Calculated properties

When IrY4Cl5 [C2/m] is calculated with HSE06, the calculated band gap is 0.00 eV.

We ran HSE06 on a random alloy of Cd0.886Mg0.114Se [F-43m] and found that its calculated band gap is 1.73 eV.